## BaSb2 (P21/m), holes
r2SCAN + spin-orbit coupling results
remark: The undoped crystal's own electrons and holes change the coefficient by 10 μV/K or more up to 10²⁰ per cm³ at 300 K, up to 10²⁰ at 600 K and up to 10²⁰ at 900 K, and the second set's often at heavier doping and lower temperature too. Those values, of which some even have their sign reversed, hang on the overlap, and on giving electrons and holes the same relaxation time. r2SCAN can close a real gap. HSE06 gives these bands no gap
Seebeck coefficient at 600 K (doping 1e+18 per cm³): -26 μV/K
Seebeck coefficient at 600 K (doping 1e+19 per cm³): -22 μV/K
Seebeck coefficient at 600 K (doping 1e+20 per cm³): 21 μV/K
Seebeck coefficient at 600 K (doping 1e+21 per cm³): 29 μV/K

## CuPO3 (R-3), p-type conduction
HSE06 + spin-orbit coupling results
remark: The holes are so heavy that they may hop rather than move in bands, which the calculation assumes
Seebeck coefficient at 600 K (doping 1e+18 per cm³): 849 μV/K
Seebeck coefficient at 600 K (doping 1e+19 per cm³): 651 μV/K
Seebeck coefficient at 600 K (doping 1e+20 per cm³): 452 μV/K
Seebeck coefficient at 600 K (doping 1e+21 per cm³): 249 μV/K

## Sr3LaTa3O12 (R3m), p-type conduction
HSE06 + spin-orbit coupling results
Seebeck coefficient at 600 K (doping 1e+18 per cm³): 774 μV/K
Seebeck coefficient at 600 K (doping 1e+19 per cm³): 576 μV/K
Seebeck coefficient at 600 K (doping 1e+20 per cm³): 380 μV/K
Seebeck coefficient at 600 K (doping 1e+21 per cm³): 197 μV/K

## Na2AuAs (Cmcm), holes
r2SCAN + spin-orbit coupling results
remark: The undoped crystal's own electrons and holes change the coefficient by 10 μV/K or more up to 10¹⁹ per cm³ at 600 K and up to 10¹⁹ at 900 K, and the second set's often at heavier doping and lower temperature too. Those values, of which some even have their sign reversed, hang on the gap, and on giving electrons and holes the same relaxation time. r2SCAN usually makes a gap too narrow. HSE06 gives these bands a gap of 0.69 eV
Seebeck coefficient at 600 K (doping 1e+18 per cm³): 191 μV/K
Seebeck coefficient at 600 K (doping 1e+19 per cm³): 415 μV/K
Seebeck coefficient at 600 K (doping 1e+20 per cm³): 232 μV/K
Seebeck coefficient at 600 K (doping 1e+21 per cm³): 66 μV/K

## MgF2 (Pa-3), p-type conduction
r2SCAN + spin-orbit coupling results
remark: The holes are so heavy that they may hop rather than move in bands, which the calculation assumes
Seebeck coefficient at 600 K (doping 1e+18 per cm³): 902 μV/K
Seebeck coefficient at 600 K (doping 1e+19 per cm³): 703 μV/K
Seebeck coefficient at 600 K (doping 1e+20 per cm³): 505 μV/K
Seebeck coefficient at 600 K (doping 1e+21 per cm³): 308 μV/K

## ZnAs (Pbca), p-type conduction
r2SCAN + spin-orbit coupling results
remark: The undoped crystal's own electrons and holes change the coefficient by 10 μV/K or more up to 10¹⁸ per cm³ at 600 K and up to 10¹⁹ at 900 K, and the second set's often at heavier doping and lower temperature too. Those values hang on the gap, and on giving electrons and holes the same relaxation time. r2SCAN usually makes a gap too narrow. HSE06 gives these bands a gap of 0.90 eV
Seebeck coefficient at 600 K (doping 1e+18 per cm³): 482 μV/K
Seebeck coefficient at 600 K (doping 1e+19 per cm³): 312 μV/K
Seebeck coefficient at 600 K (doping 1e+20 per cm³): 138 μV/K
Seebeck coefficient at 600 K (doping 1e+21 per cm³): 44 μV/K

## As4Se3 (R-3m), p-type conduction
r2SCAN + spin-orbit coupling results
remark: The undoped crystal's own electrons and holes change the coefficient by 10 μV/K or more up to 10¹⁹ per cm³ at 300 K, up to 10²⁰ at 600 K and up to 10²⁰ at 900 K, and the second set's often at heavier doping and lower temperature too. Those values, of which some even have their sign reversed, hang on the gap, and on giving electrons and holes the same relaxation time. r2SCAN usually makes a gap too narrow. HSE06 gives these bands a gap of 0.14 eV
Seebeck coefficient at 600 K (doping 1e+18 per cm³): -21 μV/K
Seebeck coefficient at 600 K (doping 1e+19 per cm³): 11 μV/K
Seebeck coefficient at 600 K (doping 1e+20 per cm³): 96 μV/K
Seebeck coefficient at 600 K (doping 1e+21 per cm³): 26 μV/K

## BeSiP2 (I-42d), holes
r2SCAN + spin-orbit coupling results
Seebeck coefficient at 600 K (doping 1e+18 per cm³): 642 μV/K
Seebeck coefficient at 600 K (doping 1e+19 per cm³): 444 μV/K
Seebeck coefficient at 600 K (doping 1e+20 per cm³): 252 μV/K
Seebeck coefficient at 600 K (doping 1e+21 per cm³): 90 μV/K

## SrBiGaO4 (Cmcm), holes
r2SCAN + spin-orbit coupling results
Seebeck coefficient at 600 K (doping 1e+18 per cm³): 742 μV/K
Seebeck coefficient at 600 K (doping 1e+19 per cm³): 544 μV/K
Seebeck coefficient at 600 K (doping 1e+20 per cm³): 348 μV/K
Seebeck coefficient at 600 K (doping 1e+21 per cm³): 161 μV/K

## BaSrO2 (R-3m), holes
HSE06 + spin-orbit coupling results
Seebeck coefficient at 600 K (doping 1e+18 per cm³): 873 μV/K
Seebeck coefficient at 600 K (doping 1e+19 per cm³): 675 μV/K
Seebeck coefficient at 600 K (doping 1e+20 per cm³): 478 μV/K
Seebeck coefficient at 600 K (doping 1e+21 per cm³): 287 μV/K

## Ag3AsO4 (P-43n), conduction electrons
HSE06 + spin-orbit coupling results
Seebeck coefficient at 600 K (doping 1e+18 per cm³): -438 μV/K
Seebeck coefficient at 600 K (doping 1e+19 per cm³): -245 μV/K
Seebeck coefficient at 600 K (doping 1e+20 per cm³): -88 μV/K

## wurtzite AlN (P63mc), conduction electrons
HSE06 + spin-orbit coupling results
Seebeck coefficient at 600 K (doping 1e+18 per cm³): -431 μV/K
Seebeck coefficient at 600 K (doping 1e+19 per cm³): -239 μV/K
Seebeck coefficient at 600 K (doping 1e+20 per cm³): -84 μV/K

## Zr3Ni3Sb4 (I-43d), electrons
HSE06 + spin-orbit coupling results
Seebeck coefficient at 600 K (doping 1e+18 per cm³): -398 μV/K
Seebeck coefficient at 600 K (doping 1e+19 per cm³): -316 μV/K
Seebeck coefficient at 600 K (doping 1e+20 per cm³): -140 μV/K
Seebeck coefficient at 600 K (doping 1e+21 per cm³): -47 μV/K

## cubic K2Sn2O3, p-type conduction
r2SCAN + spin-orbit coupling results
Seebeck coefficient at 600 K (doping 1e+18 per cm³): 415 μV/K
Seebeck coefficient at 600 K (doping 1e+19 per cm³): 224 μV/K
Seebeck coefficient at 600 K (doping 1e+20 per cm³): 81 μV/K

## CaAl2Sb2O7 (R32), p-type conduction
HSE06 + spin-orbit coupling results
Seebeck coefficient at 600 K (doping 1e+18 per cm³): 679 μV/K
Seebeck coefficient at 600 K (doping 1e+19 per cm³): 481 μV/K
Seebeck coefficient at 600 K (doping 1e+20 per cm³): 287 μV/K
Seebeck coefficient at 600 K (doping 1e+21 per cm³): 122 μV/K

## CsCu2ICl2 (P21/m), conduction electrons
HSE06 + spin-orbit coupling results
Seebeck coefficient at 600 K (doping 1e+18 per cm³): -466 μV/K
Seebeck coefficient at 600 K (doping 1e+19 per cm³): -271 μV/K
Seebeck coefficient at 600 K (doping 1e+20 per cm³): -106 μV/K

## Ba5BiSbO2 (P4/mmm), conduction electrons
r2SCAN + spin-orbit coupling results
remark: The undoped crystal's own electrons and holes change the coefficient by 10 μV/K or more up to 10¹⁸ per cm³ at 600 K and up to 10¹⁹ at 900 K, and the second set's often at heavier doping and lower temperature too. Those values hang on the gap, and on giving electrons and holes the same relaxation time. r2SCAN usually makes a gap too narrow. HSE06 gives these bands a gap of 0.52 eV
Seebeck coefficient at 600 K (doping 1e+18 per cm³): -279 μV/K
Seebeck coefficient at 600 K (doping 1e+19 per cm³): -239 μV/K
Seebeck coefficient at 600 K (doping 1e+20 per cm³): -94 μV/K

## Rh2WO6 (P42/mnm), conduction electrons
r2SCAN + spin-orbit coupling results
remark: The undoped crystal's own electrons and holes change the coefficient by 10 μV/K or more up to 10¹⁹ per cm³ at 300 K, up to 10²⁰ at 600 K and up to 10²⁰ at 900 K, and the second set's often at heavier doping and lower temperature too. Those values hang on the gap, and on giving electrons and holes the same relaxation time. r2SCAN usually makes a gap too narrow. HSE06 gives these bands a gap of 1.21 eV
Seebeck coefficient at 600 K (doping 1e+18 per cm³): -40 μV/K
Seebeck coefficient at 600 K (doping 1e+19 per cm³): -44 μV/K
Seebeck coefficient at 600 K (doping 1e+20 per cm³): -81 μV/K
Seebeck coefficient at 600 K (doping 1e+21 per cm³): -98 μV/K

## HfO2 (Pca21), p-type conduction
r2SCAN + spin-orbit coupling results
Seebeck coefficient at 600 K (doping 1e+18 per cm³): 769 μV/K
Seebeck coefficient at 600 K (doping 1e+19 per cm³): 571 μV/K
Seebeck coefficient at 600 K (doping 1e+20 per cm³): 376 μV/K
Seebeck coefficient at 600 K (doping 1e+21 per cm³): 200 μV/K

## HgGa4As4Se (R3m), p-type conduction
HSE06 + spin-orbit coupling results
Seebeck coefficient at 600 K (doping 1e+18 per cm³): 506 μV/K
Seebeck coefficient at 600 K (doping 1e+19 per cm³): 315 μV/K
Seebeck coefficient at 600 K (doping 1e+20 per cm³): 154 μV/K
Seebeck coefficient at 600 K (doping 1e+21 per cm³): 67 μV/K

## In4SnS8 (R3m), conduction electrons
r2SCAN + spin-orbit coupling results
remark: The undoped crystal's own electrons and holes change the coefficient by 10 μV/K or more up to 10¹⁸ per cm³ at 900 K, and the second set's often at heavier doping and lower temperature too. Those values hang on the gap, and on giving electrons and holes the same relaxation time. r2SCAN usually makes a gap too narrow. HSE06 gives these bands a gap of 1.26 eV
Seebeck coefficient at 600 K (doping 1e+18 per cm³): -354 μV/K
Seebeck coefficient at 600 K (doping 1e+19 per cm³): -172 μV/K
Seebeck coefficient at 600 K (doping 1e+20 per cm³): -57 μV/K

## CaCO3-IIIb, conduction electrons
HSE06 + spin-orbit coupling results
Seebeck coefficient at 600 K (doping 1e+18 per cm³): -735 μV/K
Seebeck coefficient at 600 K (doping 1e+19 per cm³): -537 μV/K
Seebeck coefficient at 600 K (doping 1e+20 per cm³): -339 μV/K
Seebeck coefficient at 600 K (doping 1e+21 per cm³): -150 μV/K

## Hg3BeS4 (I-42m), conduction electrons
r2SCAN + spin-orbit coupling results
remark: The undoped crystal's own electrons and holes change the coefficient by 10 μV/K or more up to 10¹⁸ per cm³ at 900 K, and the second set's often at heavier doping and lower temperature too. Those values hang on the gap, and on giving electrons and holes the same relaxation time. r2SCAN usually makes a gap too narrow. HSE06 gives these bands a gap of 1.38 eV
Seebeck coefficient at 600 K (doping 1e+18 per cm³): -314 μV/K
Seebeck coefficient at 600 K (doping 1e+19 per cm³): -141 μV/K
Seebeck coefficient at 600 K (doping 1e+20 per cm³): -48 μV/K

## LiBaAs (P-6m2), p-type conduction
r2SCAN + spin-orbit coupling results
remark: The undoped crystal's own electrons and holes change the coefficient by 10 μV/K or more up to 10¹⁸ per cm³ at 900 K, and the second set's often at heavier doping and lower temperature too. Those values hang on the gap, and on giving electrons and holes the same relaxation time. r2SCAN usually makes a gap too narrow. HSE06 gives these bands a gap of 1.20 eV
Seebeck coefficient at 600 K (doping 1e+18 per cm³): 545 μV/K
Seebeck coefficient at 600 K (doping 1e+19 per cm³): 350 μV/K
Seebeck coefficient at 600 K (doping 1e+20 per cm³): 179 μV/K
Seebeck coefficient at 600 K (doping 1e+21 per cm³): 78 μV/K

## metacinnabar (HgS), conduction electrons
HSE06 + spin-orbit coupling results
Seebeck coefficient at 600 K (doping 1e+18 per cm³): -206 μV/K
Seebeck coefficient at 600 K (doping 1e+19 per cm³): -88 μV/K

## monticellite (CaMgSiO4) (Pnma), holes
HSE06 + spin-orbit coupling results
Seebeck coefficient at 600 K (doping 1e+18 per cm³): 827 μV/K
Seebeck coefficient at 600 K (doping 1e+19 per cm³): 628 μV/K
Seebeck coefficient at 600 K (doping 1e+20 per cm³): 430 μV/K
Seebeck coefficient at 600 K (doping 1e+21 per cm³): 237 μV/K

## Pd3Bi2S2 (I213), conduction electrons
r2SCAN + spin-orbit coupling results
remark: The undoped crystal's own electrons and holes change the coefficient by 10 μV/K or more up to 10²¹ per cm³ at 300 K, up to 10²¹ at 600 K and up to 10²¹ at 900 K, and the second set's often at heavier doping and lower temperature too. Those values hang on the overlap, and on giving electrons and holes the same relaxation time. r2SCAN can close a real gap
Seebeck coefficient at 600 K (doping 1e+18 per cm³): -4 μV/K
Seebeck coefficient at 600 K (doping 1e+19 per cm³): -4 μV/K
Seebeck coefficient at 600 K (doping 1e+20 per cm³): -4 μV/K
Seebeck coefficient at 600 K (doping 1e+21 per cm³): -7 μV/K

## SnO (Pca21), p-type conduction
r2SCAN + spin-orbit coupling results
Seebeck coefficient at 600 K (doping 1e+18 per cm³): 632 μV/K
Seebeck coefficient at 600 K (doping 1e+19 per cm³): 434 μV/K
Seebeck coefficient at 600 K (doping 1e+20 per cm³): 241 μV/K
Seebeck coefficient at 600 K (doping 1e+21 per cm³): 80 μV/K

## BaPd2P2 (P4/mmm), p-type conduction
r2SCAN + spin-orbit coupling results
remark: The undoped crystal's own electrons and holes change the coefficient by 10 μV/K or more up to 10²¹ per cm³ at 300 K, up to 10²¹ at 600 K and up to 10²¹ at 900 K, and the second set's often at heavier doping and lower temperature too. Those values, of which some even have their sign reversed, hang on the overlap, and on giving electrons and holes the same relaxation time. r2SCAN can close a real gap
Seebeck coefficient at 600 K (doping 1e+18 per cm³): -4 μV/K
Seebeck coefficient at 600 K (doping 1e+19 per cm³): -4 μV/K
Seebeck coefficient at 600 K (doping 1e+20 per cm³): -4 μV/K
Seebeck coefficient at 600 K (doping 1e+21 per cm³): -10 μV/K

## BiNbO4 (Pnna), electrons
r2SCAN + spin-orbit coupling results
Seebeck coefficient at 600 K (doping 1e+18 per cm³): -747 μV/K
Seebeck coefficient at 600 K (doping 1e+19 per cm³): -549 μV/K
Seebeck coefficient at 600 K (doping 1e+20 per cm³): -352 μV/K
Seebeck coefficient at 600 K (doping 1e+21 per cm³): -161 μV/K

## CaRhIn4 (Pmma), p-type conduction
r2SCAN + spin-orbit coupling results
remark: The undoped crystal's own electrons and holes change the coefficient by 10 μV/K or more up to 10²¹ per cm³ at 300 K, up to 10²¹ at 600 K and up to 10²¹ at 900 K, and the second set's often at heavier doping and lower temperature too. Those values, of which some even have their sign reversed, hang on the overlap, and on giving electrons and holes the same relaxation time. HSE06 gives these bands no gap
Seebeck coefficient at 600 K (doping 1e+18 per cm³): 1 μV/K
Seebeck coefficient at 600 K (doping 1e+19 per cm³): 1 μV/K
Seebeck coefficient at 600 K (doping 1e+20 per cm³): 1 μV/K
Seebeck coefficient at 600 K (doping 1e+21 per cm³): -1 μV/K

## LuAlO3 (Pnma), conduction electrons
HSE06 + spin-orbit coupling results
Seebeck coefficient at 600 K (doping 1e+18 per cm³): -480 μV/K
Seebeck coefficient at 600 K (doping 1e+19 per cm³): -286 μV/K
Seebeck coefficient at 600 K (doping 1e+20 per cm³): -125 μV/K